At the r2SCAN level, Ti2IrBe [Fm-3m] shows a net moment per formula unit of 0.29 μB.

According to r2SCAN, CaBiO₂Cl [I4mm, tetragonal] has a net magnetisation of 0.00 μB per formula unit.

According to BEEF-vdW, MnPb₃O₈ [R-3m, rhombohedral] (remark: doubtful: it relaxed to a cell whose proportions differ from the given one's by over 8%; another spin order may be lower) has a net magnetisation of 3.0 μB per formula unit.

According to LDA, Mg2MnSe3 [C2/m] has a net magnetisation of 0.00 μB per formula unit.

At the PBE level, rutile vanadium dioxide shows a total spin moment of 1.00 μB/formula unit.

According to r2SCAN+rVV10, Ti5S2 [I4/mmm] has a net moment of 0.00 μB/formula unit.

At the r2SCAN level, Y₁₀Mg₃Ru [P6₃/mmc, hexagonal] shows a total magnetic moment of 0.00 μB per formula unit.

At the PBE level, Gd₅Si₃ [P6₃/mcm, hexagonal] shows a magnetic moment of 37.46 μB per formula unit.

According to r2SCAN, Mn₇CuO₈ [P4/mmm, tetragonal] (remark: not the ground state) has a magnetic moment per formula unit of 34.28 μB.

At the r2SCAN level, K₂ICl₂ [I4/m, tetragonal] shows a total magnetic moment of 0.00 μB/formula unit.

At the r2SCAN+rVV10 level, Cs₂CdPdCl₆ [I4/mmm, tetragonal] shows a net magnetic moment of 0.00 μB per formula unit.

At the r2SCAN level, Ho3Cu4Sn4 [C2/m] (remark: 4f moments left out) shows a magnetic moment per formula unit of 0.00 μB.

According to LDA, Zr2Nb3CrN6 [P3m1] (remark: another spin order may be lower) has a magnetic moment of 1.77 μB per formula unit.

According to r2SCAN, Ba₃Lu₂O₆ [P4₂/ncm, tetragonal] has a magnetic moment of 0.00 μB per formula unit.

According to r2SCAN, Nd₂CuRhO₆ [P2₁/c, monoclinic] (remark: 4f moments left out) has a magnetic moment of 2.0 μB per formula unit.

According to PBEsol+SOC, MoCu₃S₄ [P-43m, cubic] has a total magnetic moment of 0.84 μB per formula unit.